DFT results

ZrRhAl (P$\bar{6}$2m) by r2SCAN meta-GGA => interband contribution to ε$_2$ at 3 eV 17, interband contribution to ε$_2$ at 5 eV 9.1
Pt$_5$InSn (P4/mmm) by r2SCAN meta-GGA => Sn 5s orbital occupancy per atom 1.4, normalized first moment of the occupied Sn 5s projected density of states about E$_F$ -8.13 eV, Sn 5p orbital occupancy per atom 2.7, normalized first moment of the occupied Sn 5p projected density of states about E$_F$ -3.79 eV
Na$_3$Li$_2$Fe$_3$Zr$_2$Ti$_2$O$_{15}$ (P3) by r2SCAN meta-GGA => rigidity modulus 44 GPa, tensile modulus 116 GPa
P2-sodium cobalt oxide by r2SCAN+U shifted to the HSE06 gap => refractive index at 589 nm (E ⊥ c) 2.29, refractive index n$_c$ at 589 nm 2.03